Q: What does HSE06 give for As at the Ge position in Ge(SeO₃)₂ (#14)?
A: The E(-/+) - E_VBM is 3.68 eV and the E_CBM - E(-/+) is 2.15 eV.

Task: estimate the HSE06 with spin–orbit coupling result for WCoB (#62).
Answer: intrinsic S at room temperature (DOS scattering model) -8 uV/K, intrinsic S at T = 600 K (DOS scattering model) -18 uV/K and intrinsic S at T = 900 K (DOS scattering model) -22 uV/K

Task: estimate the RPA@PBEsol result for Pd₂FeCo (#44) (remark: doubtful: it includes the strain energy of another functional's geometry).
Answer: formation energy -0.06 eV per atom

Q: What does HSE06 with spin–orbit coupling give for electrons in SrCaZnP2 (Cmc21)?
A: The thermopower S with 1e+18 carriers/cm³ at room temperature is -506 uV/K, the thermopower S with 1e+19 carriers/cm³ at room temperature is -308 uV/K, the thermopower S with 1e+20 carriers/cm³ at room temperature is -116 uV/K and the thermopower S with 1e+21 carriers/cm³ at room temperature is -14 uV/K.

Q: What does SevenNet-l3i5 (machine-learned potential) give for Cs₂Ga₂As₂O (#12) (sheared by +4.5% between the [100] and [010] axes)?
A: The wavenumber of the lowest-lying optical phonon at the Brillouin zone centre (negative if imaginary) is 40.99 cm-1.

Q: What does r2SCAN+U give for Ba₂SmCu₃O₆ (#123)?
A: The NN Cu–O separation is 1.81 Å, the NN Sm–O separation is 2.45 Å and the NN Ba–O separation is 2.79 Å.

Task: estimate the r2SCAN result for Sc3SiN2 (P63/mmc).
Answer: shear modulus of elasticity 114 GPa and modulus of elasticity 275 GPa

Task: estimate the MACE-MPA-0 (machine-learned potential) result for NaLaHf₂O₆ (#123) (remark: without LO-TO splitting).
Answer: ω_max(Γ) 789 cm-1

Task: estimate the r2SCAN result for the (001) surface of Y8Si11 (Imm2) (ending in 2 Y over 2 Si and Si).
Answer: work function φ 2.43 eV

Task: estimate the r2SCAN result for Cl at the O position complexed with Ge at the Al position in alpha-Al₂O₃.
Answer: binding energy of the complex (Cl_O (q = +1) + Ge_Al (q = +1) → (Cl_O-Ge_Al) (q = +2), energy cost of separating the pair) -0.58 eV, binding energy of the complex (Cl_O (q = +1) + Ge_Al (q = -1) → (Cl_O-Ge_Al) (q = 0), energy cost of separating the pair) 1.21 eV and binding energy of the complex (Cl_O (q = +1) + Ge_Al (q = -2) → (Cl_O-Ge_Al) (q = -1), energy cost of separating the pair) 2.02 eV

Task: estimate the r2SCAN result for the (10-11) surface of ScFe6Ge4 (R-3m) (ending in half a plane of Sc over FeGe).
Answer: out-of-plane displacement of outer scandium atoms (positive away from the slab centre) -0.26 Å

Task: estimate the r2SCAN+rVV10 result for Rh(111)/BAsO₄(100), fit 2.
Answer: shortest nearest-neighbour distance across the interface 2.19 Å and interface dipole barrier 0.0789 eV

Task: estimate the r2SCAN+rVV10 result for CdIn₂Cl₂F₂ (#12).
Answer: average Bader volume of Cd 14.9 Å3, average Bader volume of In 29.3 Å3, average Bader volume of Cl 29.1 Å3 and average Bader volume of F 13.8 Å3

Task: estimate the r2SCAN+rVV10 result for LaYO₃(100)/Bi₂Al₄O₉(100).
Answer: W_sep 0.546 J/m2, shortest nearest-neighbour distance across the interface 2.25 Å and interface dipole barrier 1.29 eV

Q: What does HSE06 give for YTi2Ir2 (Fmmm)?
A: The density of states within about 0.4 eV of the Fermi energy is 0.714 states/eV per atom.

Q: What does HSE06 give for NbC2H6SeCl5 (Cmc21)?
A: The calculated minimum direct energy gap is 2.60 eV and the calculated band gap in the presence of spin-orbit coupling is 2.57 eV.

Task: estimate the r2SCAN+U result for MgVP₂O₇ (#5).
Answer: net magnetization 0.00 Bohr magnetons per atom

Task: estimate the r2SCAN+rVV10 result for K₂PtS₂(011)/Se(101̄0).
Answer: W_sep 0.341 J/m2, shortest nearest-neighbour distance across the interface 2.89 Å and interface dipole barrier -1.13 eV

Q: What does r2SCAN give for TiB (I41/amd)?
A: The ρ is 4.614 g/cm³, the average nearest-neighbour interatomic distance is 2.100 Å, the a-axis length is 3.148 Å, the c-axis length is 17.04 Å and the mean bond length between the Ti site and its 7 nearest neighbours is 2.370 Å.
In the lab, TiB (Pnma) shows a density of 4.57 g/cm³.

Task: estimate the r2SCAN result for SrAg2Si2 (I4/mmm).
Answer: σ_abs/V for a small spherical nanoparticle in water at λ = 400–700 nm 18 μm²/μm³ and σ_abs/V for a small spherical nanoparticle in water at λ = 700–1350 nm 12 μm²/μm³

Task: estimate the rev-vdW-DF2 result for an atomically thin sheet of W₂ReS₅Se (#8) (2 monolayers).
Answer: calculated bandgap 0.00 eV

Q: What does r2SCAN give for Sc4CoIr2 (R-3m)?
A: The product of resistivity and electron mean free path along the least favourable axis is 26.7 ×10⁻¹⁶ Ω m².

Task: estimate the PBEsol+D3 result for CdZnSi2P4 (I-4).
Answer: calculated widest DOS gap near the Fermi level EF 1.383 eV and calculated HOMO-LUMO gap 1.383 eV

Q: What does r2SCAN+U shifted to the HSE06 gap give for Y₂AlCrO₆ (#14)?
A: The photon energy at which the direct absorption coefficient reaches 1 μm⁻¹ is 5.32 eV, the calculated onset–gap separation (E_onset − E_gap) is 0.21 eV, the photon energy at which the direct absorption coefficient reaches 10 μm⁻¹ is 6.61 eV, the direct optical absorption coefficient α at λ = 589 nm is 0.00 per μm and the η_max of an ideal 0.5 μm thick solar cell (direct transitions only) is 0.0 %.